DFT results

YLuInO2 (I4mm, tetragonal) / HSE06 / unit-cell volume: 204.2 Å³ / number of atoms in the cell: 10
rock-salt YS (Fm-3m) / SevenNet-l3i5 (machine-learned potential) / unit-cell volume (Z = 4): 170.1 Å³
TaTi2SiC4 (P3m1, trigonal) / AM05 / unit-cell volume: 99.90 Å³ / number of formula units Z: 1
LaMoB4 (Cmmm, orthorhombic) / r2SCAN+rVV10 / unit-cell volume: 277.2 Å³ / number of atoms in the cell: 24